DFT results

## tetragonal Co<sub>2</sub>Pt<sub>2</sub>IrAl intermetallic (space group P4mm)
optB86b-vdW results
remark: another spin order may be lower
total spin moment: 3.67 μB per formula unit

## trigonal Zr<sub>2</sub>KON<sub>2</sub> (space group P3m1)
r2SCAN meta-GGA results
total spin moment: 0.00 μB per formula unit

## monoclinic TlTeO<sub>2</sub>F (space group Cm)
DFT-LDA results
total spin moment: 0.00 μB per formula unit

## orthorhombic Cd<sub>2</sub>Zn<sub>4</sub>N<sub>3</sub>H<sub>6</sub>F<sub>9</sub> (space group Pmn2<sub>1</sub>)
HSE06 hybrid DFT results
total spin moment: 0.00 μB per formula unit

## orthorhombic bismuth gallium oxide BiGa<sub>3</sub>O<sub>6</sub> (space group Pbcm)
r2SCAN meta-GGA results
total spin moment: 0.00 μB per formula unit

## tetragonal MgGa<sub>2</sub> intermetallic (space group I4/mmm)
r2SCAN meta-GGA results
total spin moment: 0.00 μB per formula unit

## cubic CeCuAgIn intermetallic (space group F-43m)
r2SCAN meta-GGA results
remark: the magnetic order is undecided
total spin moment: 0.00 μB per formula unit

## orthorhombic BaPb intermetallic (space group P2<sub>1</sub>2<sub>1</sub>2<sub>1</sub>)
DFT (PBE) results
total spin moment: 0.00 μB per formula unit

## trigonal barium scandium zirconium sulfide BaSc<sub>2</sub>ZrS<sub>6</sub> (space group P312)
r2SCAN+rVV10 results
total spin moment: 0.00 μB per formula unit

## cubic barium gold phosphide Ba<sub>2</sub>AuP (space group Fm-3m)
r2SCAN meta-GGA results
total spin moment: 0.00 μB per formula unit

## tetragonal chromium boride Cr<sub>5</sub>B<sub>3</sub> (space group I4/mcm)
rVV10 results
total spin moment: 0.00 μB per formula unit

## rhombohedral magnesium indium nitride Mg<sub>3</sub>In<sub>2</sub>N (space group R-3m)
r2SCAN meta-GGA results
total spin moment: 0.00 μB per formula unit